Simulation summary

Zn3LaSi2 (space group C2/m) / r²SCAN / electrons per atom (filled shells, Si 3p): 3.6 / band centre from the Fermi level (filled shells, Si 3p): -3.77 eV
TiNiCu (space group I4mm) / r²SCAN / colour CIELAB (L*): 77 / colour CIELAB (a*): 1 / colour CIELAB (b*): -7 / colour CIELAB (C*): 7
Cs2LiScAs2 (space group Ibam) / r²SCAN+rVV10 shifted to the HSE06 gap / refractive index at 589 nm (along a): 2.82 / refractive index at 589 nm (along b): 2.74 / refractive index at 589 nm (along c): 3.26
PtBa2Si (space group P21/m) / r²SCAN / electrons per atom (filled shells, Ba 5p): 6.0 / band centre from the Fermi level (filled shells, Ba 5p): -14.15 eV / electrons per atom (filled shells, Pt 5d): 9.3 / band centre from the Fermi level (filled shells, Pt 5d): -3.22 eV / electrons per atom (filled shells, Si 3p): 3.7 / band centre from the Fermi level (filled shells, Si 3p): -2.12 eV
CrFe2Ir9 (space group P4/mmm) / r²SCAN / bulk modulus: 305 GPa
In7Mg (space group Fm-3m) / r²SCAN / highest phonon energy: 19 meV
ordered In0.75Ga0.25Se0.75S0.25 (space group Cm), pressure: 6 GPa / HSE06+D3(BJ) / lowest optical phonon at the zone centre (negative if imaginary): 44.31 cm⁻¹
SrP5 (space group P21/m) / r²SCAN / field gradient Vzz (Sr): -5.16 ×10²¹ V/m² / field gradient's asymmetry (Sr): 0.14 / quadrupole coupling size (Sr): 38.1 MHz / highest NQR line (Sr): 6.34 MHz
RhCuHf2 (space group P4/mmm) / MGGAC / density of states within about 0.2 eV of the Fermi level: 0.922 states/eV per atom / mean Fermi velocity: 3.653 10⁵ m/s
Ga17PtCr4 (space group F-43m) / r²SCAN / electrons per atom (filled shells, Cr 3d): 5.4 / band centre from the Fermi level (filled shells, Cr 3d): -1.78 eV / electrons per atom (filled shells, Pt 5d): 8.8 / band centre from the Fermi level (filled shells, Pt 5d): -4.04 eV / electrons per atom (filled shells, Ga 4s): 1.1 / band centre from the Fermi level (filled shells, Ga 4s): -6.23 eV
Cr2AcCaO8 (space group I-4m2) / HSE06 / calculated least direct gap: 1.70 eV
magnesium gallium selenide (MgGa2Se4) (space group Fd-3m) / HSE06 / lowest optical phonon at the zone centre (negative if imaginary): 56.40 cm⁻¹
Al3CuPt4Sr2 (space group P-4m2) / r²SCAN / colour CIELAB (L*): 81 / colour CIELAB (a*): -1 / colour CIELAB (b*): 6 / colour CIELAB (C*): 6
Cu2Ni3La (space group P6/mmm) / r²SCAN / resistivity from phonons at 300 K (in the basal plane): 24.31 μΩ cm / resistivity from phonons at 300 K (along c): 11.69 μΩ cm / electron-phonon coupling constant λ: 0.218 / electrons' mean free path at 300 K: 8.595 nm
Sr4Ba3O7 (space group Immm), F_O, Wyckoff 4j, (x, y, z) = (0.5, 0, 0.07), defect E_f minimized over growth conditions / r²SCAN with HSE06 band edges (remark: further charges may be stable) / formation energy with Fermi level in mid gap: -1.10 eV
beta′-molybdic anhydride (space group P21/c) / r²SCAN+U / density: 4.47 g/cm³ / energy above competing phases: -37 meV/atom; vs experimental value: MoO3 (molybdite, Pnma): density = 4.72 g/cm³
NaBa2O3 (space group Immm) / PBEsol / lowest optical phonon at the zone centre (negative if imaginary): 34.49 cm⁻¹
OsFeNa2O6 (space group C2/m) / r²SCAN+U / states at Fermi level with spin-orbit coupling: 0.23 per eV per atom
Hf3Ba2O8 (space group C2/m), CB electrons / r²SCAN+SOC / highest power factor over relaxation time (300 K): 11 ×10¹⁰ W/(m K² s) / highest power factor over relaxation time (600 K): 27 ×10¹⁰ W/(m K² s) / highest power factor over relaxation time (900 K): 41 ×10¹⁰ W/(m K² s)
ThSiTe (space group I4/mmm) / r²SCAN+rVV10 / states at Fermi level with spin-orbit coupling: 0.21 per eV per atom
WNb3HfC5 (space group R3m) / r²SCAN+SOC / density of states within about 0.4 eV of the Fermi level: 0.310 states/eV per atom
Ti (space group P6/mmm), -0.75% uniaxial strain along [0001] / MEAM (force field) / energy relative to the unstrained cell: 0.577 meV/atom / uniaxial stress, positive in tension: -1.382 GPa
Zr2V3W (space group R-3m) / r²SCAN / elastic constant (C11): 182 GPa / elastic constant (C12): 111 GPa / elastic constant (C13): 115 GPa / elastic constant (C33): 192 GPa / elastic constant (C44): 27.8 GPa / elastic constant (C14): 3.9 GPa
ZrHf3CN3 (space group Pm-3m) / SevenNet-l3i5 (machine-learned potential) / lowest optical phonon at the zone centre (negative if imaginary): 123.9 cm⁻¹